Calculations on HgCu2SbS4 (I-42m, #121) with PET-MAD-S 1.6 (machine-learned potential) yield a conventional cell volume of 350.4 Å³ and a number of formula units Z of 2.